Calculations on MgS3 (space group P-421m, No. 113) with r2SCAN yield a unit cell volume (Z = 2) of 243.0 Å³.
With r2SCAN, we obtain for Ru (space group Pm-3n, No. 223) a unit cell volume (8 atoms) of 111.3 Å³ and a volume per atom of 13.91 Å³.